DFT results

P4O6 (space group P21/m), F on O's site | the study of a defect in HSE06 (with r2SCAN+rVV10's lattice and size correction) | HSE06 acceptor ionisation energy of the defect, measured from the top of the valence band 3.03 eV | HSE06-calculated depth ΔE of the deepest defect level from the closer of Ec and Ev 2.17 eV | impurity donor depth below the bottom of the conduction band with the HSE06 hybrid functional 2.17 eV